Calculated properties

TiW₂N [P4/nmm, no. 129]
functional: TM
density of states within about 0.4 eV of the Fermi energy: 0.589 states/eV per atom

SnSiO4 [Cmmm]
functional: PET-OMAD-S (machine-learned potential)
arithmetic mean of the Voigt and Reuss shear moduli: 127.6 GPa
aggregate Young's modulus Y (VRH): 324.9 GPa
isotropic Poisson ratio (VRH): 0.273
polycrystalline longitudinal sound velocity: 8.340 km/s
transverse acoustic velocity vT in polycrystalline form: 4.662 km/s
ΘD (elastic): 718.8 K

AcScNpO₆ [P3̄1c, no. 163]
functional: DFT (r2SCAN)
Np magnetic moment: 1.01 μ_B
O magnetic moment: -0.04 μ_B

Hf₂MoAl [P4/mmm, no. 123]
functional: DFT (r2SCAN)
C_abs/V of a small sphere in water (400–700 nm): 8.7 μm²/μm³
C_abs/V of a small sphere in water (700–1350 nm): 5.2 μm²/μm³